Simulation summary

Q: What does optPBE-vdW give for Ti6TaAl5 (Cmmm)?
A: The cell volume V is 396.6 Å³ and the number of formula units Z is 2.

Q: What does revPBE give for ordered In<sub>0.5</sub>Ga<sub>0.5</sub>As<sub>0.5</sub>Sb<sub>0.5</sub> (#160)?
A: The cell volume V (hexagonal axes) is 376.9 Å³ and the number of atoms in the cell is 12.

Task: estimate the r2SCAN meta-GGA result for YSc3C2S2 (P3m1).
Answer: cell volume V 130.4 Å³ and number of atoms in the cell 8

Q: What does r2SCAN meta-GGA give for LiFe<sub>2</sub>I<sub>6</sub> (#15)?
A: The cell volume V is 1475 Å³ and the number of formula units Z is 4.

Q: What does DFT (PBEsol) give for TiPdNi<sub>2</sub>Si<sub>4</sub> (#6)?
A: The cell volume V (8 atoms) is 107.0 Å³.

Task: estimate the r2SCAN+rVV10 result for Tl<sub>2</sub>ZrS<sub>3</sub> (#11).
Answer: cell volume V (Z = 2) 303.4 Å³

Q: What does PET-OMat-S (machine-learned potential) give for Cd<sub>6</sub>S<sub>3</sub>Se<sub>2</sub>Te (#160)?
A: The cell volume V (hexagonal axes) is 1043 Å³ and the number of formula units Z is 3.

Task: estimate the DFT (PBEsol) result for alpha-zinc chloride (remark: doubtful).
Answer: cell volume V 311.1 Å³ and number of formula units Z 4

Task: estimate the r2SCAN meta-GGA result for PdPtCuGa (#129).
Answer: cell volume V (Z = 2) 110.8 Å³

Q: What does rev-vdW-DF2 give for B2NSb (P-6m2)?
A: The cell volume V (Z = 1) is 62.80 Å³.

Q: What does HSE06+D3(BJ) give for DyHBr<sub>2</sub> (#194)?
A: The cell volume V (8 atoms) is 167.3 Å³.

Q: What does DFT (PBEsol) give for Y<sub>2</sub>CN<sub>2</sub>O<sub>2</sub> (#164)?
A: The cell volume V (7 atoms) is 95.64 Å³ and the volume per atom is 13.66 Å³.

Task: estimate the DFT (PBEsol) result for Si<sub>3</sub>As<sub>4</sub> (#215).
Answer: cell volume V 148.4 Å³ and number of atoms in the cell 7

Q: What does r2SCAN+SOC give for ZnTe (P63/mmc)?
A: The cell volume V is 94.93 Å³ and the number of atoms in the cell is 4.

Task: estimate the r2SCAN+U result for CaNiGe2O6 (C2/c).
Answer: cell volume V 471.2 Å³ and number of formula units Z 4

Q: What does DFT (PBEsol) give for CsZnBr<sub>3</sub> (#12)?
A: The cell volume V is 700.2 Å³ and the number of atoms in the cell is 20.

Task: estimate the revTPSS result for copper(II) selenide (CuSe) (#225).
Answer: cell volume V (Z = 4) 130.0 Å³

Task: estimate the PET-OMat-S (machine-learned potential) result for L12 MnPt<sub>3</sub> (#221).
Answer: cell volume V (Z = 1) 60.36 Å³ and volume per atom 15.09 Å³

Task: estimate the DFT-LDA result for lanthanum yttrium oxide (LaYO<sub>3</sub>) (#156).
Answer: cell volume V 71.74 Å³ and number of atoms in the cell 5

Task: estimate the PET-OMat-S (machine-learned potential) result for HgCdSn2Se4 (C2/m).
Answer: cell volume V 419.8 Å³, number of formula units Z 2 and volume per atom 26.24 Å³

Task: estimate the DFT (PBE) result for ordered HgS<sub>0.25</sub>Se<sub>0.25</sub>Te<sub>0.5</sub> (#156).
Answer: cell volume V 526.4 Å³ and number of atoms in the cell 16

Q: What does PET-OMAD-S (machine-learned potential) give for B2 RuTi (Pm-3m)?
A: The cell volume V (2 atoms) is 28.21 Å³.

Q: What does AM05 give for indium monosulfide (InS) (#58) (remark: doubtful: it relaxed to a cell whose proportions differ from the given one's by over 8%)?
A: The cell volume V is 188.9 Å³ and the number of atoms in the cell is 8.

Q: What does PET-MAD-S 1.6 (machine-learned potential) give for Rb2GeF2Cl4 (C2/m)?
A: The cell volume V (Z = 2) is 456.9 Å³ and the volume per atom is 25.39 Å³.